| formula | space group | case | theory | remark | result |
|---|---|---|---|---|---|
| CaPd2Al | R-3m | - | r2SCAN | - | bare intraband plasma frequency ħω_p 6.73 eV; minimum unscreened plasma energy over polarizations 5.02 eV; lowest plasmon frequency 6.88 eV; localised surface plasmon Q factor (−ε1/ε2) for 633 nm light 1.4; percentage of solar radiation absorbed by an opaque slab 30 % |
| AgH3F6 | P-1 | - | HSE06 | - | calculated smallest valence-to-conduction band separation at the same k-point 2.30 eV; calculated band gap in the presence of spin-orbit coupling 2.27 eV |
| AgRhF₅ | C2/c | - | r2SCAN | - | Ag-site Vzz 4.63 ×10²¹ V/m²; silver electric field gradient (EFG) asymmetry parameter 0.48; Rh-site Vzz -6.91 ×10²¹ V/m²; rhodium electric field gradient (EFG) asymmetry parameter 0.66 |
| ZrF | R-3m | - | r²SCAN+rVV10 | - | Zr 4d partial density of states at the Fermi level per eV per Zr atom 0.41; F 2p partial density of states at the Fermi level per eV per F atom 0.010 |
| ZnSiAsP | I2₁2₁2₁ | - | HSE06+SOC | - | Seebeck coefficient S of the undoped material at 900 K -86 μV/K |
| CoRu₂Pd | P4/mmm | - | WC | - | electronic density of states near the Fermi level (within about 0.2 eV) 1.356 states/eV per atom; average band velocity magnitude at EF 3.363 10⁵ m/s; near-EF spin polarization -1.60 %; largest atomic spin magnetic moment 0.874 Bohr magnetons; magnetocrystalline anisotropy per atom (positive favours an easy axis over an easy plane) -0.018 meV per atom; volumetric magnetocrystalline anisotropy Kmc (positive for easy axis, negative for easy plane) -0.222 MJ/m³ |
| Y₂AlCrO₆ | P2₁/c | - | r²SCAN+U | - | energy separation to the next valence band of the same spin 0.01 eV |
| 1T-zirconium(IV) sulfide | - | Nd_Zr | r²SCAN+rVV10 with HSE06 band edges | further charges may be stable; 4f levels left out | (3+/1-) thermodynamic transition level below the conduction band edge 1.22 eV |